DFT results

Q: What does DFT-r2SCAN give for monoclinic Na3TmSc2Se6 (space group C2/m)?
A: The CBM effective mass is 0.70 m₀.

Task: estimate the DFT-HSE06 result for rhombohedral NaAg2AlF6 (space group R-3).
Answer: CBM effective mass 0.53 m₀

Task: estimate the r²SCAN+U result for FeSn2F6 (space group P21/c).
Answer: CBM effective mass 1.30 m₀

Q: What does r²SCAN+rVV10 give for cubic Ca3PI3 (space group I4_132)?
A: The CBM effective mass is 0.61 m₀.

Q: What does DFT-r2SCAN give for monoclinic CsRbPuO3 (space group C2/c)?
A: The CBM effective mass is 10.00 m₀.

Q: What does DFT-PBEsol give for monoclinic ordered Si0.5Ge0.5O2 (space group P2_1) (4/4 superlattice)?
A: The CBM effective mass is 0.73 m₀.

Q: What does DFT-r2SCAN give for rhombohedral Na4Er3BiS8 (space group R-3m)?
A: The CBM effective mass is 0.69 m₀.

Task: estimate the r²SCAN+rVV10 result for rhombohedral Cs4La3SmSe8 (space group R-3m).
Answer: CBM effective mass 0.62 m₀

Q: What does DFT-r2SCAN give for Ba2PtSnO6 (space group R-3m)?
A: The CBM effective mass is 0.87 m₀.

Q: What does DFT-HSE06 give for rhombohedral Ba4MgTe5 (space group R-3m)?
A: The CBM effective mass is 0.39 m₀.

Q: What does r²SCAN+rVV10 give for CsYCdCl6 (space group P312)?
A: The CBM effective mass is 0.90 m₀.

Task: estimate the r²SCAN+U result for Li6Co2OF11 (space group P1).
Answer: CBM effective mass 15.00 m₀

Q: What does r²SCAN+U+rVV10 give for monoclinic RbTlCoBr4 (space group P2_1/m)?
A: The CBM effective mass is 10.00 m₀.

Task: estimate the HSE06+D3(BJ) result for a two-dimensional (2D) nanosheet of monoclinic Ca2HgBr6 (space group C2/m) (3-layer).
Answer: CBM effective mass 0.48 m₀

Q: What does r²SCAN+D3(BJ) give for trigonal ZrSn2S3Se3 (space group P3m1)?
A: The CBM effective mass is 0.55 m₀.

Q: What does r²SCAN+SOC give for orthorhombic LaTaO4 (space group Pbca) (+2.4% (001) biaxial strain)?
A: The CBM effective mass is 0.80 m₀.

Task: estimate the r²SCAN+rVV10 result for Tl2ThI4Br2 (space group C2/m).
Answer: CBM effective mass 0.55 m₀

Q: What does r²SCAN+rVV10 give for orthorhombic Rb2PdWS4 (space group Fddd)?
A: The CBM effective mass is 2.30 m₀.

Q: What does DFT-r2SCAN give for tetragonal Pb6CdS7 (space group I4/mmm)?
A: The CBM effective mass is 0.26 m₀.

Q: What does r²SCAN+rVV10 give for monoclinic PSe (space group C2/m)?
A: The CBM effective mass is 0.30 m₀.

Task: estimate the DFT-r2SCAN result for rhombohedral InGaAl3P5 (space group R3m) (+2.4% (0001) biaxial strain).
Answer: CBM effective mass 0.18 m₀

Q: What does r²SCAN+rVV10 give for monoclinic YIn3Br6 (space group P2_1/c)?
A: The CBM effective mass is 1.30 m₀.

Task: estimate the DFT-r2SCAN result for monoclinic SrCd5O6 (space group C2/m).
Answer: CBM effective mass 0.21 m₀

Task: estimate the DFT-r2SCAN result for orthorhombic BaGe6N8 (space group Imm2).
Answer: CBM effective mass 0.83 m₀

Q: What does r²SCAN+U give for tetragonal Fr2RbNiF6 (space group I4/mmm)?
A: The CBM effective mass is 4.90 m₀.

Task: estimate the r²SCAN+rVV10 result for monoclinic C7H4BrN (space group P2_1/c).
Answer: CBM effective mass 3.80 m₀

Task: estimate the r²SCAN+rVV10 result for triclinic C13H16Br2Zr (space group P-1).
Answer: CBM effective mass 11.00 m₀

Q: What does r²SCAN+rVV10 give for tetragonal AgHg2GaTe4 (space group I-42m)?
A: The CBM effective mass is 0.03 m₀.

Task: estimate the DFT (LDA) result for ZnBr3 (space group C2) (remark: doubtful).
Answer: CBM effective mass 1.21 m₀

Task: estimate the DFT-r2SCAN result for orthorhombic Ca2Bi2O7 (space group Imma).
Answer: CBM effective mass 0.28 m₀

Q: What does r²SCAN+U give for monoclinic Ca2NiTa2O8 (space group C2/c)?
A: The CBM effective mass is 3.70 m₀.

Q: What does r²SCAN+rVV10 give for monoclinic KAcSiS4 (space group P2_1/m)?
A: The CBM effective mass is 1.20 m₀.